Computed values

Compound; Method; Remark; Φm,eff [eV]
amorphous ZrO2 with a BeMo metal gate; r2SCAN; "a learned potential made the glass; this method failed a lab check: effective work function on HfO₂"; 3.888
amorphous ZrO2 with a Ta3Zn metal gate; r2SCAN; "a learned potential made the glass; this method failed a lab check: effective work function on HfO₂"; 3.996
amorphous ZrO2 with a Tc3Ta metal gate; r2SCAN; "a learned potential made the glass; this method failed a lab check: effective work function on HfO₂"; 4.076
amorphous ZrO2 with a Sn3Ru metal gate; r2SCAN; "a learned potential made the glass; this method failed a lab check: effective work function on HfO₂"; 4.266